Computed values

Pd2In3 (space group P-3m1) / PET-OMat-S (machine-learned potential) / unit-cell volume 104.1 Å³ / number of atoms in the cell 5
MoSnSSe₃ (space group #156) / PBE+D3(BJ) / unit-cell volume 128.4 Å³ / number of formula units Z 1
Al₂ScYN₄ (space group #166) / PET-OMAD-S+D3(BJ) (machine-learned potential) / unit-cell volume (hexagonal axes) 245.4 Å³ / number of formula units Z 3 / volume per atom 10.22 Å³
NaSb₃O₄Cl₂ (space group #38) / r2SCAN+rVV10 / unit-cell volume 333.4 Å³ / number of formula units Z 2
Pd₅SbP (space group #123) / r2SCAN / unit-cell volume 110.5 Å³ / number of formula units Z 1
WPdNi4 (space group F-43m) / PET-OMat-S (machine-learned potential) / unit-cell volume 289.4 Å³ / number of formula units Z 4
Al₂Te₃ (space group #148) / SCAN+rVV10 / unit-cell volume (hexagonal axes, 30 atoms) 811.1 Å³
In (space group #221) / RPBE+D3 / unit-cell volume (1 atom) 29.15 Å³ / volume per atom 29.15 Å³